crystal  symmetry  theory  result
AgNa2P  Cmcm  DFT-LDA  cell volume 323.1 Å³; number of atoms in the cell 16
Nb6Ti2Zr  Fmmm  HSE06 hybrid DFT  unit-cell volume 658.0 Å³; number of atoms in the cell 36
Ge2NbO8Zr  I-4m2  DFT (PBE)  cell volume 288.0 Å³; number of atoms in the cell 24
Ag2BiO4  I41/a  r2SCAN meta-GGA  volume of the unit cell (28 atoms) 372.2 Å³
β-Cu2HgI4  -  r2SCAN meta-GGA  unit-cell volume (Z = 2) 467.8 Å³
SSc3Se2  Cmcm  SevenNet-l3i5 (machine-learned potential)  conventional cell volume 477.5 Å³; number of formula units Z 4; volume per atom 19.90 Å³
AuCdSn  F-43m  DFT (PBEsol)  cell volume V 275.5 Å³; number of atoms in the cell 12
AuLiTe  Cmcm  DFT (PBEsol)  conventional cell volume 272.7 Å³; number of atoms in the cell 12
S8TaTiZr2  P-3m1  r2SCAN+rVV10  unit cell volume 252.6 Å³; number of atoms in the cell 12
InAlN2  P3m1  r2SCAN meta-GGA  unit cell volume 51.68 Å³; number of formula units Z 1
Sr3NiVO7  I4mm  PBE+U  volume of the unit cell (Z = 2) 311.5 Å³
Cr2Ge2Sc  I4/mmm  PET-OMat-S (machine-learned potential)  unit cell volume 158.9 Å³; number of atoms in the cell 10